{"formula": "Li2SiTe3", "sg": "Cc", "xc": "r2SCAN", "low-frequency dielectric constant": 8.2}
{"formula": "zinc-blende cadmium monosulfide", "case": "point defect S_i", "xc": "r2SCAN with HSE06 band edges", "emission linewidth at 300 K for electron capture by the +1 charge state [eV]": 0.38}
{"formula": "AuNi2Y2", "sg": "P4/mbm", "xc": "r2SCAN", "free-carrier plasma frequency [eV]": 4.19, "r.m.s. Fermi speed [×10⁵ m/s]": 4.18, "λ × ρ_0 [×10⁻¹⁶ Ω m²]": 12.6, "lowest plasma frequency ω_p [eV]": 4.06, "maximum plasma frequency [eV]": 4.44, "resistivity–mean free path product along the best axis [×10⁻¹⁶ Ω m²]": 11.3}
{"formula": "C6H13NO3", "sg": "P-1", "xc": "r2SCAN+rVV10", "energy separation between the two highest valence bands [eV]": 0.00}
{"formula": "ordered CsBa0.25Sr0.75Bi", "sg": "I-42m", "case": "(001) in-plane biaxial strain of +0.8%", "xc": "HSE06", "lowest optical-branch frequency at the BZ center (negative for an imaginary mode) [1/cm]": 22.88}
{"formula": "Au(100)–1L-GeS interface", "xc": "r2SCAN+rVV10", "W_ad (unrelaxed) [J m⁻²]": 1.020, "height of the monolayer above the substrate surface [Å]": 2.503, "contact work function [eV]": 5.186, "VL shift on addition of the two-dimensional layer [eV]": -0.774}
{"formula": "BNa3P2", "sg": "P2_1/c", "case": "point defect B_P, 4e position (0.45, 0.06, 0.73), grown under conditions most conducive to this defect", "xc": "r2SCAN with HSE06 band edges", "ΔE_f(q = +1) with the Fermi energy at the VBM [eV]": 3.36, "ΔE_f(q = 0) with the Fermi energy at the VBM [eV]": 3.39, "ΔE_f(q = -1) with the Fermi energy at the VBM [eV]": 4.62, "ΔE_f(q = -2) with the Fermi energy at the VBM [eV]": 6.79}
{"formula": "Ba3O9Pt2Zr", "sg": "P6_3/mmc", "case": "electron carriers", "xc": "HSE06+SOC", "thermopower at 300 K for a doping level of 1e+18 cm⁻³ [uV/K]": -639, "thermopower at 300 K for a doping level of 1e+19 cm⁻³ [uV/K]": -443, "thermopower at 300 K for a doping level of 1e+20 cm⁻³ [uV/K]": -262, "thermopower at 300 K for a doping level of 1e+21 cm⁻³ [uV/K]": -128}